DFT results

1. CrB-type scandium monosilicide (space group Cmcm), He interstitial: r2SCAN meta-GGA binding energy (BE) of one additional He atom -2.28 eV, volume change on inserting one He atom 5.0 Å3, difference in total cell magnetic moment (with minus without one interstitial He atom) 0.00 Bohr magnetons